Compound; Symmetry; System; Functional; Remark; Result
HfTa2Mo3; P4/mmm; -; r2SCAN; -; "ħω_p 6.83 eV; Fermi velocity vF (rms) 5.41 ×10⁵ m/s; ρ0 × λ 6.39 ×10⁻¹⁶ Ω m²; ωp,min 5.51 eV; ħω_p (max) 7.40 eV; ρλ along the most favorable axis 5.44 ×10⁻¹⁶ Ω m²"
PbSn8; I4/mmm; -; r2SCAN+SOC; doubtful; D(E) averaged from about 0.2 eV below to about 0.2 eV above EF 0.477 states/eV per atom
MoFeF6; Imma; -; r2SCAN+U; -; E_compound − E_competing phases 32 meV atom⁻¹
RuFeN4; P21212; (2,2) superlattice; LDA; -; volume 7.9 Å³/atom
NaGe3P3 (011) surface; Pmc21; top layer Na, then P; r2SCAN; -; WF 4.17 eV
GaCo4CuSe8; F-43m; 600 K; r2SCAN; -; "phonon frequency below which 50% of the heat is carried 52 1/cm; phonon frequency below which 90% of the heat is carried 120 1/cm"
potassium azide; R-3m; under +4.5% shear between [1-100] and [11-20]; PET-OMat-S+D3(BJ) (machine-learned potential); -; "energy difference ΔE with respect to the unstrained lattice 0.751 meV atom⁻¹; τ 0.235 GPa"
AcCs3Sb2O8; P-3m1; -; HSE06; -; computed E_gap 4.57 eV
MnCoNi4; Pmmm; -; r2SCAN; -; "elastic stiffness C44 141 GPa; elastic stiffness C55 50.1 GPa; elastic stiffness C66 135 GPa"
ZnNiO2; P4/mmm; temperature: 300; Boltzmann equation in r2SCAN+U; without scattering by spins; "average lattice thermal conductivity at 300 K (r2SCAN+U) 19.8 W m-1 K-1; minimum over directions of the lattice thermal conductivity κl at 300 K from Boltzmann transport using r2SCAN with a Hubbard U correction 18.59 W m-1 K-1; r2SCAN+U Boltzmann-transport phonon thermal conductivity anisotropy factor (highest/lowest direction) at T = 300 K 1.10"
SmCN2Cl; P21/m; -; r2SCAN; -; volume 14.9 Å³/atom
AlZn2NO2; Cmc21; -; r2SCAN-L; -; volume 11.4 Å³/atom
ZnMgSe2; P3m1; -; GW (G0W0@r2SCAN); -; computed E_gap 3.33 eV
terbium tetraboride; P4/mbm; -; HSE06; -; E_form -0.65 eV/atom
PbCs2Ge; I41cd; -; r2SCAN; -; "ρ_calc 5.11 g cm⁻³; E_compound − E_competing phases 44 meV atom⁻¹; crystal binding energy relative to isolated atoms 2.33 eV/atom"
RuMgSr2O6; C2/m; -; r2SCAN; -; "4d-projected electron count per Ru site in the occupied bands 5.4; occupied Ru 4d band centre relative to EF -5.06 eV; 2p-projected electron count per O site in the occupied bands 5.1; occupied O 2p band centre relative to EF -2.76 eV"
IrZn4; C2/c; -; r2SCAN; -; "reflectivity for light of wavelength 450 nm 48 %; reflectivity for light of wavelength 550 nm 52 %; reflectivity for light of wavelength 633 nm 53 %; reflectivity for light of wavelength 650 nm 54 %"
NaV4O8; Cm; -; r2SCAN+U; -; volume 11.1 Å³/atom
SnCdSeTe; R3m; -; PET-OMAD-S (machine-learned potential); -; E_form -0.26 eV/atom
SnZnCuAgTe4; I-4; -; HSE06 + SOC; -; "undoped thermopower S at 300 K with relaxation time inversely proportional to the DOS -377 μV/K; undoped thermopower S at 600 K with relaxation time inversely proportional to the DOS -188 μV/K; undoped thermopower S at 900 K with relaxation time inversely proportional to the DOS -127 μV/K"
Pt2Pd3Rh2; C2/m; -; r2SCAN; -; volume 14.8 Å³/atom
Ba3SrBi2O9; P-3m1; -; r2SCAN; -; "energy above the convex hull 13 meV atom⁻¹; crystal binding energy relative to isolated atoms 4.71 eV/atom; ρ_calc 7.07 g cm⁻³; formation energy per atom including spin-orbit coupling -2.113 eV/atom"
CaCu2SiS3Se; Cm; -; r2SCAN; -; volume 20.4 Å³/atom
Y3NiIn5; P-62m; -; r2SCAN; -; "average Bader volume of Y 17.5 Å³; average Bader volume of Ni 19.4 Å³; average Bader volume of In 27.9 Å³"